DFT (r2SCAN) predicts that InAlN₂ (Pmc2₁) has a magnetic moment per atom of 0.0 μ_B/atom.
DFT (r2SCAN) predicts that IrSiTe (P2₁/c) has a bulk modulus of 144 GPa.
r2SCAN+U gives Sr₂ZnCoO₄ (Cmc2₁) a density of 5.15 g/cm³ and a signed distance to the hull of all other phases (positive above) of 98 meV atom⁻¹.
r2SCAN+rVV10 gives MnPS₄ (P1̄) a Néel temperature TN of 34 K, a T_ord (mean field) of 81 K, an asymptotic Curie temperature of -16 K, a spin wave (SW) bandwidth WSW of 14 meV, a maximum magnon velocity of 4.9 km s⁻¹ and a minimum spin-wave velocity of 1.5 km s⁻¹.
DFT (r2SCAN) gives HfCo₂Ga₅ (I4/mmm) an average Bader volume of Hf of 14.7 Å³, an average Bader volume of Co of 12.2 Å³ and an average Bader volume of Ga of 14.9 Å³.
DFT (r2SCAN) gives In₂AlP₂As (I4̄m2) ((001) in-plane biaxial strain of +1.6%) a wavenumber of the lowest-lying optical phonon at the Brillouin zone centre (negative if imaginary) of 60.41 cm-1, a κl,avg (300 K) of 21.68 W/(m K), a lattice thermal conductivity κ⊥ (normal to c) at 300 K of 25.30 W/(m K) and an orientation-averaged phonon thermal conductivity at 300 K for isotopically pure material of 21.72 W/(m K).
r2SCAN+rVV10 gives P₂TeSe₆ (R3) a second-order elastic constant C11 of 55.9 GPa, a second-order elastic constant C12 of 20.3 GPa, a second-order elastic constant C13 of 5.8 GPa, a second-order elastic constant C33 of 25.7 GPa, a second-order elastic constant C44 of 7.8 GPa and a second-order elastic constant C14 of -0.5 GPa.
DFT (r2SCAN) gives YAl₆Si₁₈O₂N₃₀ (P1) a second-order elastic constant C24 of -2.1 GPa, a second-order elastic constant C25 of 11.0 GPa, a second-order elastic constant C26 of 1.1 GPa, a second-order elastic constant C34 of 3.4 GPa, a second-order elastic constant C35 of -0.2 GPa and a second-order elastic constant C36 of 1.3 GPa.
DFT (r2SCAN) predicts that Y₂MnPt₄Ga₃ (P4̄m2) has a free-carrier plasma frequency of 2.33 eV, an rms electron group velocity at EF of 2.69 ×10⁵ m/s, a product of resistivity and mean free path of 28.0 ×10⁻¹⁶ Ω m², a minimum plasma frequency of 1.94 eV, a largest intraband plasma frequency of 2.51 eV and a product of bulk resistivity and mean free path (ρ0λ) along the optimal axis of 25.4 ×10⁻¹⁶ Ω m².
DFT (r2SCAN) predicts that CsGeO6I (P312) has a theoretical largest spacing between adjacent energy levels near the Fermi level of 3.414 eV and a theoretical energy gap between occupied and unoccupied states of 3.414 eV.
r2SCAN+U predicts that AlVO₃ (Pnma) has a mean combined spin moment of each V atom and the polarization it induces of 2 Bohr magnetons.
PET-MAD-S 1.6 (machine-learned potential) gives Al₅BNP₃As₂ (Pm) ((100) in-plane biaxial strain of +2%) an energy relative to the unstrained structure of 8.266 meV atom⁻¹ and a mean in-plane stress σ∥ (positive = tensile) of 3.656 GPa.
hybrid DFT (HSE06) gives Cs₂UI₂Cl₄ (I4/mmm) a theoretical VBM–CBM gap of 3.1 eV.
r2SCAN with HSE06 band edges predicts that Li on Y's site in cubic Y2O3 (Ia-3) (site 8a at 0 0 0, in the growth that favours it most) has an E_form at the VBM (q = +2) of 2.12 eV, an E_form at the VBM (q = +1) of 3.04 eV, an E_form at the VBM (q = -1) of 5.03 eV and an E_form at the VBM (q = -2) of 6.65 eV.
DFT (r2SCAN) predicts that AgAsO₂ (C2) has a bulk modulus of 48 GPa.
r2SCAN+U gives HgCrNpO6 (C2/c) a valence band edge splitting ΔEv between spin channels of 0.65 eV and a conduction band edge splitting ΔEc between spin channels of 1.47 eV.
r2SCAN+rVV10 predicts that amorphous GeAsSe (atomic ratio Ge:As:Se = 32.5:10:57.5) (remark: a learned potential made the glass) has a harmonic phonon specific heat at 100 K of 0.221 J/g·K, a harmonic phonon specific heat at 150 K of 0.266 J/g·K, a harmonic phonon specific heat at 200 K of 0.289 J/g·K, a harmonic phonon specific heat at 250 K of 0.301 J/g·K, a harmonic phonon specific heat at 300 K of 0.308 J/g·K and a harmonic phonon specific heat at 400 K of 0.316 J/g·K.
r2SCAN+rVV10 predicts that Ag₂Sn₃Se₈ (C2/m) has a worst-axis resistivity scaling figure of merit ρ0 × λ of 533 ×10⁻¹⁶ Ω m².
DFT (r2SCAN) gives YAlO₃ (R3̄c) (T/K = 300) a κ_lat (a axis) of 3.7 W/(m K), a lattice thermal conductivity along the b axis of 3.7 W/(m K) and a lattice thermal conductivity κl in the c direction of 4.6 W/(m K). When YAlO3 (orthorhombic, Pnma) is measured, the thermal conductivity is 11 W/(m K).
r2SCAN+rVV10 predicts that OsIBr3 (Cc) has an energy above the convex hull of 52 meV atom⁻¹, an atomisation energy per atom of 3.01 eV atom⁻¹, a density of 6.27 g/cm³ and a formation energy with SOC of -0.126 eV atom⁻¹.
SOGGA predicts that chalcopyrite CdGeAs₂ (+3.6% [001]/[110] shear strain) has a wavenumber of the lowest-lying optical phonon at the Brillouin zone centre (negative if imaginary) of 38.17 cm-1.
r2SCAN+rVV10 gives NaCd₂ScCl₈ (P2/m) an energy spacing of the two uppermost valence bands of 0.00 eV.
DFT (r2SCAN) gives NaAuF₄ (I4/mcm) an electronic dielectric constant of 2.48, a phonon contribution to the static permittivity of 2.41, an optical index n of 1.57, a birefringence Δn of 0.046, a reflectivity below the band gap of 0.050 and an αe of 6.48 Å³ per formula unit.
DFT (r2SCAN) predicts that Cs₂Sn₂Cl₅I (Amm2) ((001) in-plane biaxial strain of +2%) has a wavenumber of the lowest-lying optical phonon at the Brillouin zone centre (negative if imaginary) of -109.5 cm-1.